LiBe4In4Al5Si6N20 (#7) by G0W0 with the Bethe-Salpeter equation (from r2SCAN) -> energy of the lowest direct exciton by G0W0 and the Bethe-Salpeter equation 4.88 eV, calculated binding energy of the exciton that the optical gap counts 0.24 eV